SevenNet-0 (machine-learned potential) predicts that Ga2PSb (P3m1) has a unit-cell volume of 99.49 Å³ and a number of atoms in the cell of 4.
DFT-PBEsol gives AgYPbS2Se (#63) a unit-cell volume of 553.0 Å³, a number of formula units Z of 4 and a volume per atom of 23.04 Å³.
DFT-r2SCAN predicts that Cu5Co3Mg8Sb8 (#160) has a unit-cell volume (hexagonal axes, Z = 3) of 1387 Å³.
vdW-DF-C09 predicts that Cs3ZnF6 (P-1) has a unit-cell volume (10 atoms) of 198.1 Å³.